Computed values

Compound; Symmetry; Functional; Result
Pd3ZnIn3; R-3m, #166; DFT-r2SCAN; "avg. Bader charge (Pd) -0.66 e; avg. Bader charge (Zn) 0.37 e; avg. Bader charge (In) 0.54 e"
LiCaGe2; Pnma; DFT-r2SCAN; K_0 46 GPa
PrTiN2; Pmmn; DFT-r2SCAN; formation enthalpy -1.68 eV per atom
LiCa2CeSe2S2; Pmmn, #59; a learned potential, on a structure that the potential relaxed and DFT didn't; "V_MLIP (MLIP-relaxed geometry, not DFT-relaxed) 24.29 Å3/atom; E_f (MLIP energy and geometry, not DFT-relaxed) -2.186 eV per atom; MLIP energy above competing phases (MLIP-relaxed structure, no DFT relaxation) 44 meV per atom"
ordered MgSe0.75S0.25; Pmn2_1, #31; r2SCAN+rVV10; "energy above the convex hull 29 meV per atom; E_coh per atom 3.81 eV per atom; crystallographic density D_x 3.03 g/cm^3"
Pd2CuGa; P4/mmm, #123; PET-OMat-S (machine-learned potential); wavenumber of the lowest-lying optical phonon at the Brillouin zone centre (negative if imaginary) 107.4 cm^-1
LaRuO4F; C2/m, #12; DFT-r2SCAN; "electron effective mass along the c axis 9.6 m₀; electron m* (∥ b) 12 m₀"
LiSc3I8; R-3m, #166; r2SCAN+rVV10; "log-log slope of magnetic moment versus volume 0.08; inverse volume compressibility 16.9 GPa"